Within r2SCAN and r2SCAN+rVV10, Ga2TeSeS in Cc is found to have a maximum Pockels coefficient r_max of 4.64 pm/V, a largest EO figure of merit n³r of 84.2 pm/V and a maximum n³r/ε with ε along the applied field of 6.94 pm/V.
CuAlTeSe in Cc was studied in r²SCAN, where its maximum Pockels coefficient r_max equals 2.77 pm/V, its largest EO figure of merit n³r equals 60.5 pm/V and its maximum n³r/ε with ε along the applied field equals 6.17 pm/V.